In$_2$SnSe (I-42d), at T = 600 K
functional: r2SCAN+rVV10
lattice thermal conductivity (a): 1.8 W/(m K)
lattice thermal conductivity (b): 1.8 W/(m K)
lattice thermal conductivity (c): 1.6 W/(m K)

Al2BiAs (I-42d), at 300 K
functional: r2SCAN+rVV10
lattice thermal conductivity (a): 20 W/(m K)
lattice thermal conductivity (b): 20 W/(m K)
lattice thermal conductivity (c): 17 W/(m K)

Na$_2$Se$_2$O$_7$ (P-1), at T = 300 K
functional: DFT (r2SCAN)
lattice thermal conductivity (b): 1.1 W/(m K)

CrWO$_3$ (P2$_1$/c), at T = 300 K
functional: r2SCAN+U
lattice thermal conductivity (a): 11 W/(m K)
lattice thermal conductivity (b): 11 W/(m K)
lattice thermal conductivity (c): 9.1 W/(m K)

BaUO4 (Pbcm), at 300 K
functional: DFT (r2SCAN)
lattice thermal conductivity (a): 2.0 W/(m K)
lattice thermal conductivity (b): 3.2 W/(m K)
lattice thermal conductivity (c): 3.1 W/(m K)

In$_3$AsSe$_3$ (Pmn2$_1$), at T = 300 K
functional: r2SCAN+rVV10
lattice thermal conductivity: 2.4 W/(m K)
isotopically pure lattice thermal conductivity: 2.4 W/(m K)
lattice thermal conductivity in 100 nm grains: 1.8 W/(m K)
lattice thermal diffusivity: 1.8 mm²/s
isochoric heat capacity: 1.36 MJ/(m³ K)
heat capacity weighted anharmonic linewidth percent of frequency: 1.7

yttrium sulfide (Pnma), at T = 600 K
functional: DFT (r2SCAN)
lattice thermal conductivity: 1.9 W/(m K)
isotopically pure lattice thermal conductivity: 1.9 W/(m K)
lattice thermal conductivity in 100 nm grains: 1.6 W/(m K)
lattice thermal diffusivity: 1.0 mm²/s
isochoric heat capacity: 1.87 MJ/(m³ K)
heat capacity weighted anharmonic linewidth percent of frequency: 3.4

tungsten digermanide (Pnma), at T = 600 K
functional: DFT (r2SCAN)
remark: metallic, and in good metals electrons carry most of the heat; by r2SCAN, their part is 20 W/(m K) at 300 K; the lattice part leaves out scattering by electrons, so may be too high
lattice thermal conductivity: 8.4 W/(m K)
isotopically pure lattice thermal conductivity: 8.8 W/(m K)
lattice thermal conductivity in 100 nm grains: 6.2 W/(m K)
lattice thermal diffusivity: 3.2 mm²/s
isochoric heat capacity: 2.59 MJ/(m³ K)
heat capacity weighted anharmonic linewidth percent of frequency: 0.65

RbZn(HSeO$_3$)$_2$Br (P2/c), at T = 300 K
functional: DFT (r2SCAN)
lattice thermal conductivity (a): 1.4 W/(m K)
lattice thermal conductivity (c): 1.5 W/(m K)

Pb2O3 (R-3), at 300 K
functional: r2SCAN+rVV10
lattice thermal conductivity (a): 4.6 W/(m K)
lattice thermal conductivity (b): 4.6 W/(m K)
lattice thermal conductivity (c): 1.4 W/(m K)

manganese disulfide (P-3m1), at T = 300 K
functional: r2SCAN+rVV10
lattice thermal conductivity: 40 W/(m K)
isotopically pure lattice thermal conductivity: 41 W/(m K)
lattice thermal conductivity in 100 nm grains: 22 W/(m K)
lattice thermal diffusivity: 20 mm²/s
isochoric heat capacity: 2.00 MJ/(m³ K)
heat capacity weighted anharmonic linewidth percent of frequency: 0.37

Ce$_2$CdO$_2$Se$_2$ (P4$_2$/nmc), at T = 600 K
functional: DFT (r2SCAN)
lattice thermal conductivity (a): 2.7 W/(m K)
lattice thermal conductivity (b): 2.7 W/(m K)
lattice thermal conductivity (c): 0.90 W/(m K)

Ti4GeSi7 (P-1), at 600 K
functional: DFT (r2SCAN)
remark: metallic, and in good metals electrons carry most of the heat; by PBEsol, their part is 39 W/(m K) at 300 K; the lattice part leaves out scattering by electrons, so may be too high
lattice thermal conductivity (a): 9.3 W/(m K)
lattice thermal conductivity (b): 5.9 W/(m K)
lattice thermal conductivity (c): 9.2 W/(m K)

BaGaSb (P3m1), at T = 300 K
functional: r2SCAN+rVV10
lattice thermal conductivity (a): 6.3 W/(m K)
lattice thermal conductivity (b): 6.3 W/(m K)
lattice thermal conductivity (c): 5.4 W/(m K)

Mg2Sn2As3P (C2), at 300 K
functional: r2SCAN+rVV10
lattice thermal conductivity (a): 13 W/(m K)
lattice thermal conductivity (b): 12 W/(m K)
lattice thermal conductivity (c): 11 W/(m K)

WO(P$_2$O$_7$) (C2/m), at T = 300 K
functional: r2SCAN+rVV10
lattice thermal conductivity (a): 1.6 W/(m K)
lattice thermal conductivity (b): 7.3 W/(m K)
lattice thermal conductivity (c): 5.5 W/(m K)